## Br3 Cl1 Mn1 Tl2 (#71)
r2SCAN+U+rVV10 results
E<sub>f</sub>: -1.15 eV atom⁻¹

## O5 Se1 U1 (#11), ultrathin sheet, 2-layer stack
HSE06+D3(BJ) results
surface ionization potential (IP): 8.09 eV

## hexagonal germania, Y–Al defect pair (YGe–AlGe)
PBE0 results
remark: Al_Ge–Y_Ge can rearrange into a lower defect; the host may rearrange around Al_Ge–Y_Ge(+2)
(0/+2) transition level above the valence band: 0.63 eV

## Al1 Au5 Pd2 (#55)
r2SCAN results
Im ε<sub>inter</sub> at ħω = 0.5 eV: 121
Im ε<sub>inter</sub> at ħω = 0.75 eV: 57
Im ε<sub>inter</sub> at ħω = 1 eV: 36
Im ε<sub>inter</sub> at ħω = 1.25 eV: 22
Im ε<sub>inter</sub> at ħω = 1.5 eV: 15
Im ε<sub>inter</sub> at ħω = 2 eV: 11

## YOF, C migration by the interstitial mechanism, rhombohedral, charge +4
RPA+ on HSE06's orbitals results
remark: In r2SCAN a form with the displaced host atom further from the guest, or the host further rearranged, lies up to 0.2 eV below the lowest compact form; In r2SCAN the search met a form with two or more host atoms on other elements' sites, 1.8 eV under the path's top; r2SCAN's value in the smaller cell, where this and the later corrections are taken, differs from the larger cell's by 0.26 eV; this method missed its lab check
energy barrier for diffusion within the (0 0 1) plane: 1.44 eV

## garnet-type Sr<sub>3</sub>In<sub>2</sub>Ge<sub>3</sub>O<sub>12</sub>
r2SCAN results
average phonon frequency of the Sr atoms: 153 cm⁻¹
average phonon frequency of the In atoms: 175 cm⁻¹
average phonon frequency of the Ge atoms: 295 cm⁻¹
average phonon frequency of the O atoms: 445 cm⁻¹

## K3TlPd3O8 (C2/m)
r2SCAN results
K 3p PDOS per atom integrated over occupied states: 5.9
K 3p-band center vs. VBM (occupied states): -13.88 eV
Tl 6s PDOS per atom integrated over occupied states: 1.0
Tl 6s-band center vs. VBM (occupied states): -5.82 eV
Tl 6p PDOS per atom integrated over occupied states: 0.7
Tl 6p-band center vs. VBM (occupied states): -4.06 eV

## As2 Ba1 Sr2 (#164), Ho dopant on a Sr site (HoSr), under the most favorable growth conditions for the defect
r2SCAN+rVV10 with HSE06 band edges results
formation energy in the +1 charge state with the Fermi level at the valence band maximum: -0.74 eV
formation energy in the 0 charge state with the Fermi level at the valence band maximum: 1.25 eV

## Cu3 S3 Y1 (#148), 300 K
r2SCAN results
50% quantile of the κ<sub>L</sub>-weighted phonon frequency distribution for a 100 nm grain size: 45 cm⁻¹
90% quantile of the κ<sub>L</sub>-weighted phonon frequency distribution for a 100 nm grain size: 94 cm⁻¹

## Ag1 As3 Rb2 Se6 (#14), Sr dopant on an Ag site (SrAg)
r2SCAN+rVV10 with HSE06 band edges results
remark: further charges may be stable
(-1/+1) transition level above the valence band: 1.32 eV
(-1/+1) transition level below the conduction band: 0.82 eV

## F1 O1 Ru1 (#84)
r2SCAN results
average phonon frequency of the Ru atoms: 242 cm⁻¹
average phonon frequency of the O atoms: 521 cm⁻¹
average phonon frequency of the F atoms: 313 cm⁻¹

## Al1 Au1 Sr2 (#38)
mBEEF results
E<sub>f</sub>: -0.56 eV atom⁻¹

## Ca2NiPt3Ga4 (P-4m2)
r2SCAN results
average QTAIM charge of Ca: 1.46 e
average QTAIM charge of Ni: -0.24 e
average QTAIM charge of Pt: -1.43 e
average QTAIM charge of Ga: 0.40 e

## O6 Sr2 Ta1 V1 (#14)
r2SCAN+U results
strontium electric field gradient (V<sub>zz</sub>): -2.16 ×10²¹ V/m²
asymmetry parameter η of the Sr EFG tensor: 0.14
magnitude of the Sr quadrupole coupling constant: 15.9 MHz
max. NQR freq. (Sr): 2.65 MHz
tantalum electric field gradient (V<sub>zz</sub>): -11.9 ×10²¹ V/m²
asymmetry parameter η of the Ta EFG tensor: 0.63

## Fe2 O9 Rh1 Sr3 (#164)
r2SCAN+U results
ab-plane hole mass: 1.5 mₑ
effective hole mass along the crystallographic c axis: 1.9 mₑ

## Ag1 Au1 Cu1 Te6 Y3 (#143), temperature: 900, bands: hse06, carriers: holes, doping: 19
r2SCAN's bands fitted to HSE06's (with spin-orbit coupling) results
E<sub>g</sub> used (HSE06+SOC): 1.11 eV

## O8 Pt3 Zn1 (#166)
r2SCAN+rVV10 results
electronic density of states N(E<sub>F</sub>) with SO coupling: 0.28 per eV per atom
E<sub>coh</sub> (SOC): 4.10 eV atom⁻¹

## Ga1 Mn1 V1 (#107)
r2SCAN results
electronic density of states near the Fermi level (within about 0.2 eV): 0.971 states/eV per atom
mean Fermi speed: 2.359 10⁵ m/s

## Hf2 Pt1 S6 (#164), neutral Hf monovacancy (VHf), relative to the pure elements, supercell of 36 atoms
rVV10 results
remark: doubtful
formation energy E<sub>f</sub>: 8.39 eV

## iodosyl sulfate (#15), N dopant on an O site (NO), 8f site at (0.22, 0.49, 0.14)
r2SCAN+rVV10 with HSE06 band edges results
ZPL energy for electron capture by the 0 charge state: 1.68 eV
lattice relaxation energy for electron capture by the 0 charge state: 1.02 eV
avg. phonon energy (e⁻ capture at q = 0): 43 meV
lower limit of the Huang-Rhys parameter for electron capture at q = 0: 23.9
classical ΔE<sub>b</sub> for nonradiative electron capture at charge 0: 0.11 eV
PL peak position for radiative electron capture by the 0 charge state: 0.66 eV

## Al1 B2 Ga1 Sb4 (#25)
HSE06 results
atomic volume: 23.2 Å3/atom

## Ag1 Cr1 S4 Ti1 (#24)
r2SCAN results
mean onsite force constant of the silver atoms: 78 N/m
mean onsite force constant of the chromium atoms: 162 N/m
mean onsite force constant of the titanium atoms: 115 N/m
mean onsite force constant of the sulfur atoms: 139 N/m

## Fe4 Ni5 Zn1 (#47)
r2SCAN results
magnetic moment: 1.45 μ_B/atom

## Ca1 O6 Sn1 Ti2 (#38)
r2SCAN + spin-orbit coupling results
thermoelectric power of the undoped crystal at 900 K with density-of-states scattering: 389 uV/K